DFT results

Formula & Symmetry & Case & Functional & Remark & Result \\
\hline
SrInP & P4/nmm & (110) surface, 9.1 Å film & HSE12 & - & electron work function 3.91 eV \\
calcium zinc oxide (CaZn2O3) & I-4m2 & - & MACE-MPA-0 (machine-learned potential) & - & bulk modulus 96 GPa \\
ordered Mg2TeI1.5Br0.5 & Cm & - & rVV10 & - & lowest Γ-point phonon frequency excluding acoustic modes (imaginary reported as negative) 45.67 cm^-1 \\
potassium aluminum boride (KAlB14) & Imma & - & r²SCAN shifted to the HSE06 gap & - & refractive index for 589 nm light polarised parallel to the a-axis 2.99; b-axis refractive index at 589 nm 3.11; index of refraction for c-polarized light (589 nm) 2.95 \\
Ba2MgBi2 & Ibam & electrons & r²SCAN with spin–orbit coupling & The undoped crystal's own electrons and holes change the coefficient by 10 μV/K or more up to 10¹⁸ per cm³ at 600 K and up to 10¹⁹ at 900 K, and the second set's often at heavier doping and lower temperature too. Those values hang on the gap, and on giving electrons and holes the same relaxation time. r2SCAN usually makes a gap too narrow. HSE06 gives these bands a gap of 0.51 eV & Seebeck coefficient at 900 K and a carrier concentration of 1e+18 cm⁻³ -35 uV/K; Seebeck coefficient at 900 K and a carrier concentration of 1e+19 cm⁻³ -212 uV/K; Seebeck coefficient at 900 K and a carrier concentration of 1e+20 cm⁻³ -266 uV/K; Seebeck coefficient at 900 K and a carrier concentration of 1e+21 cm⁻³ -119 uV/K \\
Ca-Ir-Al compound Ca6Ir5Al7 & P6_3/mcm & - & DFT-r2SCAN & - & λ at the reflectance dip 550 nm; reflectance at the dip 45 % \\
non-crystalline (Hf0.58Si0.29Ti0.13)O2 & - & - & r²SCAN+rVV10 & a learned potential made the glass & Cahill-Pohl minimum thermal conductivity at 300 K 0.91 W/(m·K); Cahill-Pohl minimum thermal conductivity at high temperature 1.0 W/(m·K); longitudinal elastic wave speed 4.74 km s⁻¹; v_T 2.55 km s⁻¹ \\
Pt3TeS4Se & R3 & freestanding sheet, 1-layer & DFT (LDA) & doubtful & surface ionization potential (IP) 5.65 eV \\
BaLaAu3 & Cmcm & - & DFT-r2SCAN & - & per-atom electron population of the occupied Ba(5p) states 6.0; band center ε_5p − E_F of occupied Ba states -13.95 eV; per-atom electron population of the occupied La(5d) states 2.2; band center ε_5d − E_F of occupied La states -2.55 eV; per-atom electron population of the occupied La(4f) states 0.2; band center ε_4f − E_F of occupied La states -2.58 eV \\
P-Cu2WS4 & - & - & r²SCAN+rVV10 & - & splitting of the top two valence bands 0.00 eV \\
La-Pt-Au-Ga compound La2PtAu3Ga4 & P-4m2 & - & DFT-r2SCAN & - & per-atom electron population of the occupied La(5d) states 2.1; band center ε_5d − E_F of occupied La states -2.57 eV; per-atom electron population of the occupied La(4f) states 0.2; band center ε_4f − E_F of occupied La states -2.00 eV; per-atom electron population of the occupied Pt(5d) states 9.0; band center ε_5d − E_F of occupied Pt states -3.30 eV \\
niobium chromium indium boride (NbCr2InB4) & Pmmm & same cell size and shape as VCr2InB4 & N12 & - & average DOS within approximately ±0.2 eV of the Fermi level 0.493 states/eV per atom \\